Q: What does r2SCAN+rVV10 give for Ca5YSe6 (C2/m)?
A: The C46 is 14.5 GPa.